DFT results

r²SCAN gives NdNiSb2 (P4/nmm, #129) a mean atomic volume of 23.6 A^3/atom. GGA-PBEsol predicts that SrW2O6 (P-31m, #162) (in the unit cell of CaW2O6) has a DOS within ~0.2 eV of EF of 0.814 states/eV per atom. r²SCAN predicts that a (112)-oriented surface of Ti2Ni2Ir2ZnAl (P-4m2, #115) (Ti2Ni2Ir2ZnAl termination above Ti2Ni2Ir2ZnAl) has a surface energy per unit area of 1.96 J/m². r2SCAN+rVV10 with HSE06 band edges gives Pnma SrSnO3(010)/Fm-3m CrN(100) a band offset VBM(SrSnO3) − VBM(CrN) of -2.86 eV and a band offset CBM(SrSnO3) − CBM(CrN) of -0.901 eV. r2SCAN with HSE06 band edges gives a manganese dopant on a titanium site (MnTi) in Ti3O3N2 (Cm, #8) (site at 0.73 0 0.89, multiplicity 2, Wyckoff letter a) (remark: further charges may be stable) a 0–0 transition energy for electron capture starting from charge state +1 of 1.83 eV, a structural relaxation energy after a defect of charge +1 captures an electron of 0.77 eV, a ⟨ħω⟩ (e⁻ capture, initial q = +1) of 63 meV, a lower limit on the Huang–Rhys factor for electron capture by a center of charge +1 of 12.3 and a peak emission energy Eem for electron capture at charge +1 (if radiative) of 1.05 eV. MACE-MPA-0+D3(BJ) (machine-learned potential) gives Ba4TiSn2RuO12 (R-3m, #166) a ΔEf of -2.52 eV/atom. r2SCAN+rVV10 gives C20H18N2O2S2 (P-1, #2) a density-of-states mass of conduction electrons of 5.2 m₀, an effective density of states at the conduction band edge at 300 K of 3e+20 cm^-3, an energy separation between the two lowest conduction bands of 1.87 eV, a mh* of 3.5 m₀, a valence band DOS mass of 3.6 m₀ and a 300 K effective density of valence-band states NV of 1.7e+20 cm^-3. r2SCAN with HSE06 band edges gives an aluminum dopant on a zinc site (AlZn) in BaZnAsF (P4/nmm, #129) (in the growth environment that most promotes this defect) (remark: further charges may be stable) a formation energy (charge +1, Fermi level at VBM) of -0.78 eV and a formation energy (charge 0, Fermi level at VBM) of 0.22 eV. r²SCAN gives Sr2Pt7In12 (P-6, #174) a Sr 4d projected DOS at the Fermi level (states/eV per Sr atom) of 0.25, a Pt 5d projected DOS at the Fermi level (states/eV per Pt atom) of 0.19, an In 5s projected DOS at the Fermi level (states/eV per In atom) of 0.055 and an In 5p projected DOS at the Fermi level (states/eV per In atom) of 0.29. HSE predicts that a (010)-oriented surface of brookite titanium dioxide (O termination above Ti, from the bulk band edges) has a CBM depth below vacuum of 5.04 eV. Experimentally, TiO2 (rutile, P42/mnm) has a surface electron affinity of 3.9 eV (approximate). r2SCAN+U predicts that CuNiV4O12 (P-1, #2) (temperature: 300) has a four-phonon scattering fraction for heat-carrying modes at 300 K from the Boltzmann transport equation with r2SCAN+U of 9.5 % and a phonon mean free path at 50% cumulative lattice thermal conductivity at 300 K (BTE, r2SCAN+U) of 8.0 nm. r²SCAN predicts that Ti3Cu (Pm-3m) (remark: without LO-TO splitting) has a highest optical phonon frequency at Γ of 267 cm^-1. r²SCAN gives Cu3PSe2S2 (Pmn2_1, #31) a root-mean-square displacement of Cu along one axis at 298 K of 0.124 Å, a root-mean-square displacement of P along one axis at 298 K of 0.083 Å, a root-mean-square displacement of Se along one axis at 298 K of 0.095 Å and a root-mean-square displacement of S along one axis at 298 K of 0.092 Å. r²SCAN predicts that a neutral Si vacancy in LaNiSi2 (Cmcm) (site 4c at 0 0.46 0.25, Si-rich) has an unrelaxed defect formation energy of 2.04 eV and a net magnetic moment change Δμ of 0.0 μB. r²SCAN predicts that Y2InC (P6_3/mmc, #194) has an EF-referenced center of mass of the occupied C 2p partial DOS of -1.57 eV. r2SCAN+U predicts that Fe7O2F14 (P-1) has an absolute difference between majority- and minority-spin VBM energies of 0.81 eV and an opposite-spin CBM relative to the overall CBM of 0.24 eV. r2SCAN+rVV10 predicts that the (110) surface of cubic BaCl2 (Fm-3m) (ending in BaCl2 over BaCl2, from the bulk band edges) has a CBM depth below vacuum of 0.96 eV. r²SCAN predicts that LuBiO4 (I41/a) (remark: elastically unstable) has an elastic constant C11 of 287 GPa, an elastic constant C12 of 120 GPa, an elastic constant C13 of 71.1 GPa, an elastic constant C33 of 230 GPa, an elastic constant C44 of 28.7 GPa and an elastic constant C66 of 0.4 GPa. r2SCAN+rVV10 gives amorphous Si0.9Y0.1Ox (remark: a learned potential made the glass; the cells have voids) an isochoric specific heat capacity from harmonic phonons at 100 K of 0.252 J/g·K, an isochoric specific heat capacity from harmonic phonons at 150 K of 0.390 J/g·K, an isochoric specific heat capacity from harmonic phonons at 200 K of 0.506 J/g·K, an isochoric specific heat capacity from harmonic phonons at 250 K of 0.602 J/g·K, an isochoric specific heat capacity from harmonic phonons at 300 K of 0.684 J/g·K and an isochoric specific heat capacity from harmonic phonons at 400 K of 0.807 J/g·K. r²SCAN gives SrIr3Ga2 (P6/mmm) a ΔEf of -0.55 eV/atom. r2SCAN+rVV10 predicts that a random solid solution of In0.733La0.267Te (Fm-3m, #225) has a mean first-shell distance R for In–Te pairs of 3.21 Å and a mean first-shell distance R for La–Te pairs of 3.21 Å. GGA-PBEsol predicts that a (0001)-oriented surface of Hf5Si3B (P6_3/mcm, #193) has a work function of 3.55 eV. r²SCAN gives a (110)-oriented surface of Ta3Ru (Fm-3m, #225) (film thickness 9.0 Å) an avg. NN distance rNN of 2.695 Å, a distance between the top and bottom atomic planes of the slab of 7.020 Å and a minimum atomic pair distance r_min of 2.627 Å. r2SCAN+rVV10 predicts that Hf5NiSb3 (P63/mcm) has a total magnetic moment per atom of 0.00 Bohr magnetons per atom.